DFT results

Crystal, Space group, System, Theory, Remark, Result
Ca2PdO4, Pbam, "interstitial O, in equilibrium with the phases into which the crystal would decompose", r²SCAN with HSE06 band edges, further charges may be stable, formation energy at the VBM for charge state 0 1.19 eV; formation energy at the VBM for charge state -1 3.03 eV
W2Ag2O7, "P-1, #2", "S-for-O substitution (S_O), 2i site at (0.17, 0.51, 0.7), in equilibrium with the host's decomposition products", r²SCAN with HSE06 band edges, -, formation energy at the VBM for charge state +2 5.50 eV; formation energy at the VBM for charge state +1 5.87 eV; formation energy at the VBM for charge state 0 6.32 eV
Ga2Ru, "Fddd, #70", "Al-for-Ga substitution (Al_Ga), at the defect's most favorable μ limit", r²SCAN with HSE06 band edges, -, formation energy at the VBM for charge state 0 0.00 eV
MgCd2Te3, Cc, "interstitial H, in the growth that favours it most", r²SCAN+rVV10 with HSE06 band edges, -, formation energy at the VBM for charge state +1 1.03 eV; formation energy at the VBM for charge state -1 3.21 eV
AlZnON, "Pmc21, #26", "Si-for-Al substitution (Si_Al), reservoirs: phases into which the host would decompose", r²SCAN with HSE06 band edges, -, formation energy at the VBM for charge state +1 -1.15 eV; formation energy at the VBM for charge state 0 2.25 eV
Ti3O3N2, "Cm, #8", "N self-interstitial (N_i), reservoirs: phases into which the host would decompose", r²SCAN with HSE06 band edges, -, formation energy at the VBM for charge state +5 -6.40 eV; formation energy at the VBM for charge state +4 -4.35 eV; formation energy at the VBM for charge state +3 -2.97 eV; formation energy at the VBM for charge state +2 -1.27 eV; formation energy at the VBM for charge state 0 1.69 eV; formation energy at the VBM for charge state -1 3.36 eV
chalcopyrite SnCdAs2, -, "C-for-As substitution (C_As), at the defect's most favorable μ limit", r²SCAN+rVV10 with HSE06 band edges, -, formation energy at the VBM for charge state 0 3.00 eV; formation energy at the VBM for charge state -1 3.02 eV
GaBi3S6, "Cmc21, #36", "missing S atom (v_S), 8b site (0.16, 0.03, 0.29), under growth conditions most favorable to the defect", r²SCAN+rVV10 with HSE06 band edges, further charges may be stable, formation energy at the VBM for charge state +2 -1.96 eV; formation energy at the VBM for charge state 0 1.22 eV